Simulation summary

GaAlS2 [P212121, #19] / r2SCAN / total magnetic moment per formula unit 0.00 μB
Sr2Mg(BO3)2 [C2/m, #12] / r2SCAN / total magnetization per formula unit 0.00 μ_B
TlAgSe [F-43m, #216] / r²SCAN+rVV10 / total magnetic moment 0.00 μB per formula unit
SrLaAlO4 [Cmcm, #63] / r2SCAN / total magnetic moment 0.00 μB/formula unit
Sr4Ge3O10 [I4/mmm, #139] / r2SCAN / net moment per formula unit 0.00 μB
Cr4GeSe8 [F-43m, #216] / r2SCAN (remark: the magnetic order is undecided) / total spin moment per formula unit 0.00 μB
CrSBr [Pmmn, #59] / PBEsol / magnetic moment 3.0 μB per formula unit
BP4S3Br3 [P21/m] / r²SCAN+D4 / magnetic moment 0.00 μB per formula unit
Ti4CoHg3 [P4/mmm, #123] / r2SCAN (remark: another spin order may be lower) / magnetic moment 5.22 μB/formula unit
HfTa2O7 [P21/c] / r²SCAN+rVV10 / total magnetic moment 0.00 μB per formula unit
MnPtSe3S [Pm, #6] / rev-vdW-DF2 (remark: another spin order may be lower) / net moment 2.78 μB/formula unit
TiCrCo10 [P1] / r2SCAN (remark: doubtful; another spin order may be lower) / net magnetic moment 16.03 μB per formula unit
Co3Ru [P63/mmc, #194] / r2SCAN / total magnetic moment 6.5 μB per formula unit
CsNaTl2W2O8 [P-3m1] / HSE06 / magnetic moment 0.00 μB/formula unit
KCdScTe3 [Cmcm, #63] / r2SCAN / total magnetic moment 0.00 μB per formula unit
NaCr4Co3O12 [Im-3, #204] / r2SCAN (remark: another spin order may be lower) / total magnetization per formula unit 4.0 μ_B
Zr5Rh [Cmcm, #63] / r2SCAN / net moment per formula unit 0.00 μB
Bi4GaGe4O14(AsO4) [P1, #1] / r²SCANh / net moment 0.00 μB/formula unit
V2CH2 [P-3m1, #164] / r2SCAN / total magnetic moment 0.00 μB per formula unit
L12 PtFe3 / PBEsol / magnetic moment 8.50 μB per formula unit
V57Te7 [Im-3m, #229] / r2SCAN (remark: the magnetic order is undecided) / net moment 0.00 μB/formula unit
(CH4N2)(C2N2S4) [P1, #1] / r²SCAN+D4 / total spin moment 0.00 μB/formula unit
Ta2VSnSe8 [P3m1, #156] / r2SCAN (remark: another spin order may be lower) / magnetic moment per formula unit 1.16 μB
MnSb2 [I4/mcm, #140] / HISS (remark: other calculations of this phase find no net moment) / magnetic moment 3.97 μB per formula unit